Computed values

## BeHgTe2 (Pna2_1)
r²SCAN+rVV10 results
rms displacement along one axis at 0 K (Hg): 0.043 Å
rms displacement along one axis at 0 K (Be): 0.072 Å
rms displacement along one axis at 0 K (Te): 0.039 Å

## K2NiF4-type CoLaO4Sr (I4mm)
r²SCAN+U results
rms displacement along one axis at 0 K (Sr): 0.037 Å
rms displacement along one axis at 0 K (La): 0.031 Å
rms displacement along one axis at 0 K (Co): 0.033 Å
rms displacement along one axis at 0 K (O): 0.057 Å

## BaIr2P2 (I4/mmm)
r2SCAN results
rms displacement along one axis at 0 K (Ba): 0.041 Å
rms displacement along one axis at 0 K (Ir): 0.030 Å
rms displacement along one axis at 0 K (P): 0.046 Å

## cubic double perovskite AlNbO6Sr2
r2SCAN results
rms displacement along one axis at 0 K (Sr): 0.040 Å
rms displacement along one axis at 0 K (Al): 0.042 Å
rms displacement along one axis at 0 K (Nb): 0.030 Å
rms displacement along one axis at 0 K (O): 0.057 Å